Computed values

According to r2SCAN+rVV10, NbTcO6 (R3) has a cell volume V (hexagonal axes) of 307.2 Å³ and a number of formula units Z of 3.
According to DFT-r2SCAN, Zr2PbC (P63/mmc) has a unit cell volume (Z = 2) of 149.4 Å³.
At the DFT-r2SCAN level, strontium thulium tantalum carbide (SrTm7Ta8C16) (P-1) shows a volume of the unit cell (Z = 1) of 413.8 Å³.
At the PBE+U level, vanadium hafnium fluoride (VHfF7) (P21) shows a unit cell volume (Z = 2) of 264.4 Å³ and a volume per atom of 14.69 Å³.
According to r2SCAN+rVV10, In2Ba4Te2Se5 (P4/mbm) has a unit-cell volume of 839.5 Å³ and a number of atoms in the cell of 26.
At the DFT-PBEsol level, Co2P2O7 (C2/m) shows a unit cell volume (22 atoms) of 233.8 Å³.
According to DFT-HSE06, calcium magnesium rhodium nitride (CaMg3Rh4N4) (I4/mmm) has a cell volume V (24 atoms) of 317.6 Å³.
According to DFT-r2SCAN, LaSb2 (P4/nmm) has a conventional cell volume (Z = 2) of 186.4 Å³.
According to DFT-HSE06, the Mn-Pd-Pt-Ni compound Mn3PdPt2Ni6 (C2/m) (remark: doubtful: the cell isn't fully relaxed) has a volume of the unit cell of 323.4 Å³ and a number of atoms in the cell of 24.
At the DFT-PBEsol level, the Ta-Mo-Os compound Ta2MoOs (Fm-3m) shows a volume of the conventional unit cell (16 atoms) of 255.0 Å³.
According to DFT-PBEsol, CuPt-ordered In2AsSb has a unit cell volume (hexagonal axes) of 376.9 Å³, a number of formula units Z of 3 and a volume per atom of 31.41 Å³.
At the DFT-r2SCAN level, NbGeB (Cmcm) shows a volume of the conventional unit cell (12 atoms) of 150.7 Å³.
According to PET-MAD-S 1.6 (machine-learned potential), MgHgZn3S5 (R3m) has a volume of the unit cell (hexagonal axes) of 642.2 Å³ and a number of formula units Z of 3.
At the DFT-HSE06 level, ordered Mg0.25Cd0.75Se (C2/m) shows a unit cell volume of 358.1 Å³ and a number of atoms in the cell of 16.
According to DFT-r2SCAN, the Cu-Pd compound CuPd (P-6m2) has a cell volume (2 atoms) of 26.89 Å³.
According to DFT-r2SCAN, Na5HF4 (C2/m) has a volume of the unit cell of 244.7 Å³ and a number of formula units Z of 2.
According to AM05, CrMoPt8 (P4/m) has a unit-cell volume (Z = 1) of 145.8 Å³ and a volume per atom of 14.58 Å³.
At the DFT-r2SCAN level, FeGeO3 (C2/m) shows a volume of the conventional unit cell of 224.8 Å³ and a number of atoms in the cell of 20.
At the MACE-MPA-0+D3(BJ) (machine-learned potential) level, Ag2BrI (P4mm) shows a unit-cell volume (4 atoms) of 112.2 Å³ and a volume per atom of 28.06 Å³.
According to r2SCAN+rVV10, C11H11N5O4 (P-1) has a cell volume V (Z = 2) of 570.4 Å³ and a volume per atom of 9.200 Å³.
According to PET-OMat-S (machine-learned potential), the Er-Nb compound ErNb (P-6m2) has a volume of the unit cell (Z = 1) of 45.97 Å³ and a volume per atom of 22.98 Å³.
At the r2SCAN+D4 level, 1T-CrTe2 (P-3m1) shows a conventional cell volume of 78.21 Å³ and a number of atoms in the cell of 3.
At the HSEsol level, HfOS (P4/nmm) shows a unit cell volume of 78.66 Å³ and a number of atoms in the cell of 6.
At the DFT-r2SCAN level, the Ba-Cu-Sn compound BaCu4Sn2 (R-3m) shows a cell volume (hexagonal axes) of 433.9 Å³ and a number of atoms in the cell of 21.